## Tl2AgCrCl6 (space group C2/m)
r2SCAN+U+rVV10 results
energy separation to the next valence band of the same spin: 0.00 eV